Task: estimate the r2SCAN result for InGaS₂ [Pmn2₁] (remark: doubtful: it relaxed to a cell whose proportions differ from the given one's by over 8%).
Answer: conventional cell volume 184.5 Å³ and number of formula units Z 2

Q: What does GFN1-xTB (tight binding) give for TiMoS4 [Cm] (remark: doubtful: it relaxed to a cell whose proportions differ from the given one's by over 8%)?
A: The volume of the conventional unit cell is 209.5 Å³ and the number of formula units Z is 2.

Q: What does PBEsol give for KHg2GaSe4 [I-4]?
A: The volume of the conventional unit cell is 478.6 Å³ and the number of formula units Z is 2.

Q: What does r2SCAN give for LaTc4Ge2 [Cmmm]?
A: The unit cell volume (Z = 2) is 250.7 Å³.